1. Ho4Ir7Ge6 [Im-3m]: DFT-r2SCAN volume 17.0 Å³ per atom
2. Hf4C2Se [R-3m]: DFT-r2SCAN states at the Fermi level 0.28 per eV per atom
3. antifluorite potassium telluride, Br on the Te site: r2SCAN+rVV10 with HSE06 band edges transition level above valence band (+1/0) 2.85 eV, transition level below conduction band (+1/0) 0.14 eV
4. TlTeS [P1]: DFT-r2SCAN longest distance from Te to its first shell of neighbours 3.272 Å
5. Ca2Au3Si [Pmm2]: DFT-r2SCAN field gradient Vzz (Si) 5.10 ×10²¹ V/m², field gradient's asymmetry (Si) 0.29
6. double perovskite ZrMgLa2O6: DFT-r2SCAN mean on site force constant (La) 185 N/m, mean on site force constant (Mg) 159 N/m, mean on site force constant (Zr) 384 N/m, mean on site force constant (O) 159 N/m
7. ReMgF6 [R-3]: DFT-r2SCAN electron mass (in the ab plane) 34 m_e
8. C34H18O2 [C2]: r2SCAN+rVV10 field gradient Vzz (O) -17.5 ×10²¹ V/m², field gradient's asymmetry (O) 0.26, quadrupole coupling size (O) 10.8 MHz, highest NQR line (O) 3.21 MHz